DFT results

- LiLaNi [#63]: DFT (r2SCAN) net magnetic moment 0.00 μB per formula unit
- CsZnScSe3 [Cmcm]: DFT (r2SCAN) magnetic moment per formula unit 0.00 μB
- Th3Ni4Ge4 [Immm]: DFT (r2SCAN) M_tot 0.00 μB per formula unit
- TiO2(B): r²SCAN+rVV10 total magnetic moment per formula unit 0.00 μB